[PBEsol, on the structure from r²SCAN+U] Mn2O(BO3) (P21/c): electronic permittivity in PBEsol = 7.05